Calculated properties

TiNiZnAl (space group F-43m) was studied in DFT (r2SCAN), where its real relative permittivity (n² − k²) at 633 nm equals 4.6 and its Im(ε) at 633 nm equals 16.
Measurements on Fe2Ta (P63/mmc) find a formation enthalpy of -0.199 eV/atom (298 K). Within DFT (r2SCAN), Fe2Ta (space group P63/mmc) is found to have an E_form of -0.1 eV atom⁻¹.